First-principles data

Compound & Symmetry & Method & Result \\
\hline
AgSnSe2 & R-3m & PET-MAD-S 1.6 (machine-learned potential) & unit cell volume (hexagonal axes, 12 atoms) 277.9 Å³ \\
monoclinic Ti$_2$RhS$_4$ & C2/m & r²SCAN & unit cell volume 231.3 Å³; number of atoms in the cell 14 \\
hexagonal PbLa$_2$ & P6$_3$/mmc & r²SCAN & unit cell volume (Z = 2) 198.7 Å³ \\
stibiocolumbite (NbSbO$_4$) & - & r²SCAN & unit cell volume 326.9 Å³; number of atoms in the cell 24 \\
ZnC4H4Se3S & P1 & r²SCAN & unit cell volume (Z = 1) 237.8 Å³ \\
Ag2CdGeSe3Te & Cm & HSE & unit cell volume 447.9 Å³; number of formula units Z 2; volume per atom 27.99 Å³ \\
cubic Ca$_3$PbO$_4$ & Pm$\bar{3}$m & WC & unit cell volume (Z = 1) 117.8 Å³ \\
Eu2AgGa7 & P-4m2 & r²SCAN & unit cell volume (Z = 1) 201.7 Å³ \\
orthorhombic PdTa$_2$Si$_2$ & Immm & HSE & unit cell volume (10 atoms) 149.6 Å³ \\
orthorhombic barium zirconium selenide (BaZrSe$_3$) & Pnma & r2SCAN+rVV10 & unit cell volume 548.2 Å³; number of formula units Z 4 \\
monoclinic CdSnGeZnO$_4$ & Pm & MS-PBEl & unit cell volume 121.0 Å³; number of atoms in the cell 8; volume per atom 15.12 Å³ \\
monoclinic La$_3$PS$_2$ & C2/m & r2SCAN+D4 & unit cell volume 313.1 Å³; number of formula units Z 2 \\